Computed values

Q: What does RPBE give for the (010) surface of V3Ni9Cu2 (Cmmm)?
A: The adsorption energy of O by RPBE is 0.29 eV, the adsorption energy of CO by RPBE is -1.38 eV and the adsorption energy of O less that of CO by RPBE is 1.68 eV.

Task: estimate the RPBE result for the Pt₂NiAl(111) surface (P4/mmm).
Answer: adsorption energy of O by RPBE 0.34 eV, adsorption energy of CO by RPBE -1.46 eV and adsorption energy of O less that of CO by RPBE 1.80 eV

Task: estimate the RPBE result for the PdAsS(100) surface (P2₁3).
Answer: adsorption energy of O by RPBE 1.449 eV, adsorption energy of OOH by RPBE 3.75 eV and adsorption energy of O less that of OOH by RPBE -2.30 eV

Q: What does RPBE give for the Rh₅Si₃(041) surface (Pbam)?
A: The adsorption energy of O by RPBE is 0.12 eV, the adsorption energy of CO by RPBE is -1.79 eV and the adsorption energy of O less that of CO by RPBE is 1.91 eV.